DFT results

SrNiO3 (Pnma) was studied in r²SCAN+U, where its formation energy equals -1.87 eV/atom.
Within DFT (PBEsol), BN (F$\bar{4}$3m) is found to have a lattice constant a of 3.607 Å, a density of 3.511 g/cm³, a mean distance to the nearest neighbour of 1.562 Å and a mean distance from N to its 4 nearest neighbours of 1.562 Å. In experiments on it, a = 3.62 Å (cubic) and the density is 3.49 g/cm³ (cubic (c-BN)).
Within PBEsol+DMFT at 600 K with a fixed double counting, paramagnetic, Mn$_2$ZnPo$_4$ (Fd$\bar{3}$m) (double counting: fixed, kelvin: 600) is found to have a paramagnet's gap by DMFT of 0.0 eV, a paramagnet's largest lasting local moment along one axis by DMFT of 3.9 μB and a largest instantaneous local moment along one axis by DMFT of 3.98 μB.
Within DFT (r2SCAN), Tl$_9$Te$_7$ (I4/m) (element: Te) is found to have a mean screening shift of Te 3d5/2 of 0.16 eV.
Within r²SCAN, averaged at 300 K, TlIn$_3$I$_4$ (Pm) is found to have a mean hole mass of 0.43 mₑ.
Within DFT (PBE), C15 Laves phase BaRh$_2$ (in the SrRh$_2$ lattice) is found to have a density of states within about 0.2 eV of the Fermi level of 1.252 states/eV per atom.
Within DFT (PBEsol), GaAs (+3% [001] uniaxial strain) (remark: doubtful: the gap is so narrow that the bands may be inverted) is found to have a hole mass (harmonic mean over directions) of 0.038 m_e. Experimentally, unstrained GaAs (F-43m) has a hole mass of 0.5 m_e (298 K).
A sheet of Cd2SbPO6 was studied in DFT (PBEsol) (remark: doubtful), where its ionization potential equals 6.40 eV.
Within PBEsol with the coupling to phonons, Zr6ReBi2 (P-62m) is found to have a Sommerfeld coefficient γ of 85.78 mJ/(mol K²).
SrCdO2 (P4/mmm) was studied in PET-OMAD-S (machine-learned potential), where its energy of mixing from CdO and SrO in the Fm-3m structure equals 35.75 meV/atom.
Ba$_2$SrZrO$_5$ (Imm2) was studied in hybrid DFT (HSE06), where its calculated band gap equals 4.34 eV.
PaZrTc2 (Fm-3m) was studied in DFT (PBEsol), where its rise of pressure for each kelvin at fixed volume and 300 K by PBEsol equals 3.40 MPa/K and its absolute value of the mean linear thermal expansion at 300 K by PBEsol equals 6.4 10⁻⁶/K.
sulvanite Cu$_3$NbS$_4$ was studied in PET-OMAD-S (machine-learned potential), where its shear modulus (Hill average) equals 25.60 GPa, its Young's modulus (Hill average) equals 64.13 GPa, its elastic constant C11 equals 97.11 GPa, its elastic constant C12 equals 16.26 GPa, its elastic constant C44 equals 18.69 GPa and its Poisson's ratio (Hill average) equals 0.253.
Mo$_2$Co$_3$Si (P6$_3$/mmc) was studied in DFT (r2SCAN), where its density equals 9.22 g/cm³, its cohesive energy equals 5.20 eV/atom and its states at Fermi level equals 1.00 per eV per atom.
Within r²SCAN+rVV10, Sr$_4$SbCl$_5$ (Immm) is found to have a density of 3.37 g/cm³, an energy above competing phases of 76 meV/atom and a cohesive energy of 4.17 eV/atom.
Within DFT (r2SCAN), Hf$_2$S$_3$ (R3m) is found to have a density of 7.27 g/cm³, an energy above competing phases of 156 meV/atom, a cohesive energy of 5.93 eV/atom and a states at Fermi level of 0.31 per eV per atom.